Calculated properties

compound & space group & system & theory & remark & result \\
\hline
Ba1 Bi2 Mg1 & I4/mmm & - & r2SCAN+rVV10 & - & density 7.08 g/cm³; energy above competing phases -16 meV/atom; cohesive energy 3.09 eV/atom; states at Fermi level 0.19 per eV per atom \\
Na3MoO5 & I4/mmm & - & r2SCAN+rVV10 & - & density 3.14 g/cm³; energy above competing phases 53 meV/atom; cohesive energy 4.62 eV/atom \\
C17 O31 S3 & P1 & - & r2SCAN+rVV10 & - & density 1.71 g/cm³; energy above competing phases 39 meV/atom; cohesive energy 5.70 eV/atom \\
F1 O12 Pb5 V3 & P-1 & non-spin-polarized & r2SCAN+U & - & density 6.94 g/cm³ \\
Pt4Si & P4/nmm & - & r2SCAN & - & density 17.45 g/cm³; energy above competing phases 4 meV/atom; cohesive energy 5.96 eV/atom; states at Fermi level 0.45 per eV per atom \\
Ge1 Ta1 V1 & P4/nmm & - & r2SCAN & elastically unstable & density 11.1 g/cm³ \\
In1 Nb2 Ti2 & C2/m & - & r2SCAN & - & density 7.12 g/cm³ \\
B6 Ba7 O18 Sn1 & R-3 & - & r2SCAN & - & density 4.99 g/cm³; energy above competing phases -18 meV/atom; cohesive energy 6.22 eV/atom \\
melt-quenched amorphous hafnium silicon oxynitride (Si/(Hf+Si) = 0.16, N/(N+O) = 0.33) & - & - & r2SCAN+rVV10 & a learned potential made the glass & density 8.843 g/cm³; Young's modulus 152.096 GPa; mean coordination of the cations 5.739; mean bond length 2.078 Å; formation energy -2.896 eV/atom \\
melt-quenched amorphous Zr$_{0.59}$Y$_{0.31}$Ta$_{0.1}$O$_{1.9}$ & - & - & r2SCAN+rVV10 & a learned potential made the glass & density 5.77 g/cm³ \\
Cu2Au7 & P-31m & - & r2SCAN & - & density 16.96 g/cm³; energy above competing phases 27 meV/atom; cohesive energy 3.53 eV/atom; states at Fermi level 0.27 per eV per atom \\
Ir1 Os2 P6 & Pnnm & - & r2SCAN & - & density 9.36 g/cm³; energy above competing phases 71 meV/atom; cohesive energy 5.46 eV/atom; states at Fermi level 0.30 per eV per atom \\
Br2 I4 Rb2 Zr1 & I4/mmm & - & r2SCAN+rVV10 & - & density 4.38 g/cm³ \\
Bi1 C3 Ti4 & R-3m & - & r2SCAN & elastically unstable & density 6.91 g/cm³ \\
Ag2NiPO4 & Pmn21 & - & r2SCAN+U & - & density 5.86 g/cm³ \\
Ca9 O1 Sn3 & P-3m1 & - & r2SCAN & - & density 3.36 g/cm³; energy above competing phases 39 meV/atom; cohesive energy 3.42 eV/atom \\